compound, space group, method, result
Hf2CuZn, Amm2, r²SCAN, average volume of hafnium atoms by Bader partitioning 16.6 Å^3; average volume of copper atoms by Bader partitioning 18.4 Å^3; average volume of zinc atoms by Bader partitioning 18.5 Å^3
Sc4Hf3O12, P1, r²SCAN, average volume of scandium atoms by Bader partitioning 8.5 Å^3; average volume of hafnium atoms by Bader partitioning 9.9 Å^3; average volume of oxygen atoms by Bader partitioning 13.0 Å^3
Y5Ru2Sn, I4/mcm, r²SCAN, average volume of yttrium atoms by Bader partitioning 18.8 Å^3; average volume of ruthenium atoms by Bader partitioning 32.0 Å^3; average volume of tin atoms by Bader partitioning 44.8 Å^3
Cu6CrO8, Fm-3m, r2SCAN+U, average volume of copper atoms by Bader partitioning 13.7 Å^3; average volume of chromium atoms by Bader partitioning 7.6 Å^3; average volume of oxygen atoms by Bader partitioning 11.3 Å^3
protoamphibole Mg7Si8O22F2, -, r²SCAN, average volume of magnesium atoms by Bader partitioning 4.7 Å^3; average volume of silicon atoms by Bader partitioning 2.7 Å^3; average volume of oxygen atoms by Bader partitioning 15.9 Å^3; average volume of fluorine atoms by Bader partitioning 15.1 Å^3
Cu2CdGeSe3S, Cm, r²SCAN, average volume of copper atoms by Bader partitioning 15.0 Å^3; average volume of cadmium atoms by Bader partitioning 21.0 Å^3; average volume of germanium atoms by Bader partitioning 15.9 Å^3; average volume of selenium atoms by Bader partitioning 28.6 Å^3; average volume of sulfur atoms by Bader partitioning 24.9 Å^3
C18H32N8O2, P-1, r2SCAN+rVV10, average volume of carbon atoms by Bader partitioning 8.6 Å^3; average volume of hydrogen atoms by Bader partitioning 6.1 Å^3; average volume of oxygen atoms by Bader partitioning 18.4 Å^3; average volume of nitrogen atoms by Bader partitioning 13.1 Å^3
SrIrAgGe, P4/nmm, r²SCAN, average volume of strontium atoms by Bader partitioning 19.7 Å^3; average volume of iridium atoms by Bader partitioning 20.9 Å^3; average volume of silver atoms by Bader partitioning 29.0 Å^3; average volume of germanium atoms by Bader partitioning 22.1 Å^3
Ni3Pt, Pmm2, r²SCAN, average volume of nickel atoms by Bader partitioning 10.6 Å^3; average volume of platinum atoms by Bader partitioning 16.2 Å^3
Rb2VCl5, Fmm2, r2SCAN+U+rVV10, average volume of rubidium atoms by Bader partitioning 28.1 Å^3; average volume of vanadium atoms by Bader partitioning 10.4 Å^3; average volume of chlorine atoms by Bader partitioning 32.5 Å^3
MnNiCuZn, F-43m, r²SCAN, average volume of manganese atoms by Bader partitioning 11.2 Å^3; average volume of nickel atoms by Bader partitioning 13.3 Å^3; average volume of copper atoms by Bader partitioning 12.8 Å^3; average volume of zinc atoms by Bader partitioning 12.0 Å^3
FrCm(SeO4)2, P-3, r²SCAN, average volume of francium atoms by Bader partitioning 42.4 Å^3; average QTAIM atomic volume of Cm 18.0 Å^3; average volume of selenium atoms by Bader partitioning 8.6 Å^3; average volume of oxygen atoms by Bader partitioning 18.9 Å^3
Cs4V2O7, C2/m, r²SCAN, average volume of cesium atoms by Bader partitioning 34.5 Å^3; average volume of vanadium atoms by Bader partitioning 7.7 Å^3; average volume of oxygen atoms by Bader partitioning 18.6 Å^3
TaSe2, P63mc, r2SCAN+rVV10, average volume of tantalum atoms by Bader partitioning 13.4 Å^3; average volume of selenium atoms by Bader partitioning 26.8 Å^3
BiCuSnTe3, P21/m, r2SCAN+rVV10, average volume of bismuth atoms by Bader partitioning 26.8 Å^3; average volume of copper atoms by Bader partitioning 15.6 Å^3; average volume of tin atoms by Bader partitioning 26.4 Å^3; average volume of tellurium atoms by Bader partitioning 38.0 Å^3
PdAg3Au8, P-1, r²SCAN, average volume of palladium atoms by Bader partitioning 15.8 Å^3; average volume of silver atoms by Bader partitioning 15.3 Å^3; average volume of gold atoms by Bader partitioning 18.1 Å^3
Rb2BaMgF6, P2_1/c, r²SCAN, average volume of rubidium atoms by Bader partitioning 25.8 Å^3; average volume of barium atoms by Bader partitioning 23.8 Å^3; average volume of magnesium atoms by Bader partitioning 4.5 Å^3; average volume of fluorine atoms by Bader partitioning 16.6 Å^3
SrPtAuBi2, P2_1/m, r2SCAN+rVV10, average volume of strontium atoms by Bader partitioning 20.7 Å^3; average volume of platinum atoms by Bader partitioning 28.5 Å^3; average volume of gold atoms by Bader partitioning 26.4 Å^3; average volume of bismuth atoms by Bader partitioning 27.7 Å^3
CsLuMnSe3, Cmcm, r2SCAN+rVV10, average volume of cesium atoms by Bader partitioning 37.3 Å^3; average volume of lutetium atoms by Bader partitioning 14.5 Å^3; average volume of manganese atoms by Bader partitioning 14.0 Å^3; average volume of selenium atoms by Bader partitioning 36.5 Å^3
La4Ni2Ga5, P2/m, r²SCAN, average volume of lanthanum atoms by Bader partitioning 24.4 Å^3; average volume of nickel atoms by Bader partitioning 19.0 Å^3; average volume of gallium atoms by Bader partitioning 24.6 Å^3
Y4Fe2Ga5, P2/m, r²SCAN, average volume of yttrium atoms by Bader partitioning 17.0 Å^3; average volume of iron atoms by Bader partitioning 19.8 Å^3; average volume of gallium atoms by Bader partitioning 25.1 Å^3
MgRhIr2, Imm2, r²SCAN, average volume of magnesium atoms by Bader partitioning 4.9 Å^3; average volume of rhodium atoms by Bader partitioning 16.5 Å^3; average volume of iridium atoms by Bader partitioning 17.9 Å^3
Ba6SbS2Cl3, C2/m, r2SCAN+rVV10, average volume of barium atoms by Bader partitioning 29.9 Å^3; average volume of antimony atoms by Bader partitioning 53.4 Å^3; average volume of sulfur atoms by Bader partitioning 36.7 Å^3; average volume of chlorine atoms by Bader partitioning 33.9 Å^3
LaYSc2, Amm2, r²SCAN, average volume of lanthanum atoms by Bader partitioning 34.8 Å^3; average volume of yttrium atoms by Bader partitioning 26.6 Å^3; average volume of scandium atoms by Bader partitioning 29.3 Å^3
TiCrMn, Amm2, r²SCAN, average volume of titanium atoms by Bader partitioning 10.9 Å^3; average volume of chromium atoms by Bader partitioning 14.8 Å^3; average volume of manganese atoms by Bader partitioning 15.3 Å^3
Hf6Co5Ni, Immm, r²SCAN, average volume of hafnium atoms by Bader partitioning 14.1 Å^3; average volume of cobalt atoms by Bader partitioning 17.7 Å^3; average volume of nickel atoms by Bader partitioning 17.4 Å^3
NaLi5F6, C2/m, r²SCAN, average volume of sodium atoms by Bader partitioning 6.7 Å^3; average volume of lithium atoms by Bader partitioning 2.9 Å^3; average volume of fluorine atoms by Bader partitioning 13.9 Å^3
Mn2NbV3O12, C2/m, r2SCAN+U, average volume of manganese atoms by Bader partitioning 10.1 Å^3; average volume of niobium atoms by Bader partitioning 9.3 Å^3; average volume of vanadium atoms by Bader partitioning 6.7 Å^3; average volume of oxygen atoms by Bader partitioning 13.4 Å^3
Na5BaBr7, Cmcm, r2SCAN+rVV10, average volume of sodium atoms by Bader partitioning 9.5 Å^3; average volume of barium atoms by Bader partitioning 27.1 Å^3; average volume of bromine atoms by Bader partitioning 41.3 Å^3
PrPdHg, P-62m, r²SCAN, average volume of praseodymium atoms by Bader partitioning 20.9 Å^3; average volume of palladium atoms by Bader partitioning 22.9 Å^3; average volume of mercury atoms by Bader partitioning 25.6 Å^3
LuRuH4, Ama2, r²SCAN, average volume of lutetium atoms by Bader partitioning 13.1 Å^3; average volume of ruthenium atoms by Bader partitioning 17.2 Å^3; average volume of hydrogen atoms by Bader partitioning 5.2 Å^3
Ba4SrInGa5, P-6m2, r²SCAN, average volume of barium atoms by Bader partitioning 30.7 Å^3; average volume of strontium atoms by Bader partitioning 25.1 Å^3; average volume of indium atoms by Bader partitioning 63.6 Å^3; average volume of gallium atoms by Bader partitioning 26.5 Å^3